F3HNa2O5STe in P2_1/c by r²SCAN → mean Bader effective charge QB of Na 0.91 e, mean Bader effective charge QB of H 0.65 e, mean Bader effective charge QB of Te 2.65 e, mean Bader effective charge QB of S 4.06 e, mean Bader effective charge QB of O -1.39 e, mean Bader effective charge QB of F -0.75 e